Task: estimate the r2SCAN meta-GGA result for CaYAu2 [P4/mmm].
Answer: real part of the dielectric constant at a wavelength of 633 nm -5.8 and dielectric loss factor ε″ at 633 nm wavelength 5.0

Task: estimate the r2SCAN meta-GGA result for K3SmGa3B12S12I [#182].
Answer: K phonon band center 73 cm⁻¹, Sm phonon band center 93 cm⁻¹, Ga phonon band center 184 cm⁻¹, B phonon band center 728 cm⁻¹, S phonon band center 274 cm⁻¹ and I phonon band center 46 cm⁻¹

Q: What does r²SCAN with HSE06 band edges give for a N-for-O substitution (NO) in MgTi2O2(PO4)2 [#14] (site 4e at 0.26 0.51 0.18, in the growth that favours it most)?
A: The midgap formation energy is 2.31 eV.

Task: estimate the r2SCAN meta-GGA result for CrB-type YGe(010) [#63].
Answer: r2SCAN-calculated energy of nondissociative adsorption of N2 -0.84 eV

Task: estimate the r2SCAN meta-GGA result for CaYPd2Ga2 [#164].
Answer: electron occupation of the 4p subshell per gallium atom 2.4 and centre of gravity of the occupied Ga 4p states with respect to the Fermi energy -2.21 eV

Q: What does HSE06 hybrid DFT give for Bi substituting for Sb (6-fold site) in LaSb5O12 [R-3m] (1 in 10)?
A: The calculated maximum gap around the Fermi energy is 3.384 eV and the calculated highest occupied to lowest unoccupied eigenvalue gap is 3.384 eV.

Q: What does r2SCAN meta-GGA give for La2GdO4(01-16) [#164]?
A: The surface energy is 0.80 J/m2.

Q: What does r2SCAN meta-GGA give for Sr2PtAuP2 [#187]?
A: The avg. Im ε_inter for λ from 800 to 2500 nm is 12.

Task: estimate the r²SCAN+U result for Ba3CrSn2O9 [#12].
Answer: √⟨u²⟩ per Cartesian component for Ba at 298 K 0.070 Å, √⟨u²⟩ per Cartesian component for Cr at 298 K 0.057 Å, √⟨u²⟩ per Cartesian component for Sn at 298 K 0.050 Å and √⟨u²⟩ per Cartesian component for O at 298 K 0.082 Å

Task: estimate the r²SCAN+rVV10 result for HfMoSb4 [#8].
Answer: shear modulus of elasticity 70 GPa and E 170 GPa

Task: estimate the HSE06 hybrid DFT result for a Si-for-Hf substitution neighboring a Mg-for-Hf substitution (SiHf–MgHf) in ferroelectric orthorhombic HfO2.
Answer: pair binding energy for (Mg_Hf-Si_Hf)²⁻ formed from Mg_Hf²⁻ + Si_Hf⁰ (isolated defects minus complex) 0.35 eV and pair binding energy for (Mg_Hf-Si_Hf)³⁻ formed from Mg_Hf²⁻ + Si_Hf⁻ (isolated defects minus complex) 0.18 eV

Q: What does r2SCAN meta-GGA give for Ca5Pd2Ge [#140]?
A: The saturation magnetisation μ_0M_s is 0.029 T and the spin polarization ratio at the Fermi level is 22 %.

Q: What does r²SCAN+rVV10 give for Ni3P (100) (I-4) on top of Li3TaO4 (001) (C2/c), coincidence cell 2 (remark: this method failed a lab check: work of separation)?
A: The work of separation (WoS) is 1.31 J/m2.

Q: What does r²SCAN+rVV10 give for a-Zr0.76Hf0.14Ta0.1O2.05 (remark: a learned potential made the glass)?
A: The dielectric constant (electronic part) is 4.72 and the static dielectric constant is 22.7.

Q: What does r²SCAN+rVV10 with HSE06 band edges give for Al on the Cd site (AlCd) in defect chalcopyrite CdAl2Te4 (in the growth that favours it most)?
A: The midgap formation energy is 0.08 eV.

Q: What does GGA-PBEsol give for Mg3RuNi2In3 [#189]?
A: The frequency of the lowest Γ-point optical mode (negative values denote imaginary frequencies) is 71.67 cm⁻¹.

Q: What does r2SCAN meta-GGA give for CaMg14Co [#6]?
A: The minimum magnesium–cobalt bond distance d_min is 2.87 Å, the NN Mg–Mg separation is 2.95 Å and the minimum calcium–cobalt bond distance d_min is 3.12 Å.

Task: estimate the HISS+SOC result for BaPd4O8 [R-3m] (remark: doubtful).
Answer: calculated electronic band gap 0.58 eV

Q: What does r²SCAN+U give for VP2O7 [#2]?
A: The EFG tensor eigenvalue Vzz for V is 6.89 ×10²¹ V/m², the asymmetry parameter η of the V EFG tensor is 0.18, the absolute value of the nuclear quadrupole coupling constant of vanadium is 8.66 MHz and the highest nuclear quadrupole resonance frequency of vanadium is 1.85 MHz.

Q: What does r²SCAN+rVV10 give for Al(OH)2At·2H2O [C2/c]?
A: The effective hole mass along the crystallographic c axis is 4.0 m0, the mh* (∥ b) is 6.1 m0 and the hole effective mass perpendicular to the bc plane is 14 m0.

Task: estimate the r2SCAN meta-GGA result for BaSrGe3 [#63].
Answer: wavelength of the reflectance dip 520 nm and reflectance at the dip 37 %

Task: estimate the r2SCAN meta-GGA result for CaMgSn [#62].
Answer: interband transition threshold 0.87 eV, fraction of incident sunlight absorbed by an opaque specimen 48 %, luminous transmittance T_lum for a 10 nm thin film 12 %, width of the energy range where the principal components of Re ε differ in sign 0.00 eV and avg. Im ε_inter for λ from 800 to 2500 nm 3.3

Q: What does r2SCAN meta-GGA give for RhCuZnIn [#216]?
A: The electron occupation of the 4d subshell per rhodium atom is 8.7, the centre of gravity of the occupied Rh 4d states with respect to the Fermi energy is -2.38 eV, the electron occupation of the 3d subshell per copper atom is 9.8, the centre of gravity of the occupied Cu 3d states with respect to the Fermi energy is -3.37 eV, the electron occupation of the 3d subshell per zinc atom is 10 and the centre of gravity of the occupied Zn 3d states with respect to the Fermi energy is -7.55 eV.

Task: estimate the r2SCAN meta-GGA result for LiAcOsH6 [#187].
Answer: effective mass of conduction electrons within the a–b plane 1.6 m0 and conduction-band effective mass along c 0.64 m0